LDA predicts that SrSiO3 in Pm-3m (-2.4% uniaxial strain along [110]) has a strain energy Es of 7.888 meV/atom and a longitudinal stress in uniaxial tension (+) or compression (−) of -11.21 GPa. LDA gives ordered NiSi0.25Ge0.75 in Pm (-1.5% biaxial strain in the (010) plane) (remark: doubtful) a strain energy Es of 3.630 meV/atom. PET-OMAD-S (machine-learned potential) gives Pb3ZrTiSnO9 in Cm (-1.5% biaxial strain in the (010) plane) a strain energy Es of 3.912 meV/atom and an average of the two in-plane principal stresses (tension taken as positive) of -3.186 GPa. PET-OMat-S (machine-learned potential) predicts that Cr2TiTe2Se2 in Cm (-1% uniaxial strain along [100]) has a strain energy Es of 0.467 meV/atom and a longitudinal stress in uniaxial tension (+) or compression (−) of -0.674 GPa. MACE-MPA-0 (machine-learned potential) predicts that Cs3TaS2Se2 in Fmm2 (+2% biaxial strain in the (001) plane, other dimensions held) has a strain energy Es of 3.222 meV/atom and an average of the two in-plane principal stresses (tension taken as positive) of 0.609 GPa. CHGNet 0.3.0 (machine-learned potential) predicts that Rb2VCl3F in Immm (+0.8% uniaxial strain along [001]) (remark: not the ground state) has a strain energy Es of 0.110 meV/atom and a longitudinal stress in uniaxial tension (+) or compression (−) of 0.156 GPa. CHGNet 0.3.0 (machine-learned potential) gives Mn4FeRu3Ni4Ga4 in P-43m (+0.75% uniaxial strain along [111]) a strain energy Es of -0.114 meV/atom and a longitudinal stress in uniaxial tension (+) or compression (−) of 0.599 GPa. MACE-MPA-0 (machine-learned potential) gives 10H-zinc(II) sulfide (-0.75% biaxial strain in the (11-20) plane) a strain energy Es of 0.873 meV/atom and an average of the two in-plane principal stresses (tension taken as positive) of -0.925 GPa. r²SCAN predicts that In3GaAl4SbAs7 in Pm (+3.6% biaxial strain in the (100) plane) has a strain energy Es of 22.25 meV/atom and an average of the two in-plane principal stresses (tension taken as positive) of 3.740 GPa. WC gives K6AsBi in P-6m2 (-0.5% biaxial strain in the (10-10) plane) a strain energy Es of 0.170 meV/atom and an average of the two in-plane principal stresses (tension taken as positive) of -0.139 GPa. PBEsol predicts that RaS2 in C2/c (+1.6% biaxial strain in the (001) plane) has a strain energy Es of 2.118 meV/atom and an average of the two in-plane principal stresses (tension taken as positive) of 0.691 GPa. PBEsol gives wurtzite CdTe in P63mc (+1.5% shear strain between [11-20] and [1-100]) a strain energy Es of 0.312 meV/atom and a tangential stress of 0.198 GPa. HSE06 predicts that L21 Fe2GaV (-2.25% biaxial strain in the (001) plane, other dimensions held) has a strain energy Es of 22.86 meV/atom and an average of the two in-plane principal stresses (tension taken as positive) of -15.28 GPa. LDA predicts that rock-salt barium telluride (+1.5% biaxial strain in the (001) plane, other dimensions held) has a strain energy Es of 5.671 meV/atom and an average of the two in-plane principal stresses (tension taken as positive) of 1.444 GPa. PET-OMAD-S+D3(BJ) (machine-learned potential) predicts that rhombohedral tricalcium silicate (-1.2% biaxial strain in the (10-10) plane) has a strain energy Es of 2.211 meV/atom and an average of the two in-plane principal stresses (tension taken as positive) of -2.316 GPa. r²SCAN gives Li2PbSnS2Se2 in P2 (-1.5% biaxial strain in the (001) plane) a strain energy Es of 0.957 meV/atom and an average of the two in-plane principal stresses (tension taken as positive) of -0.277 GPa.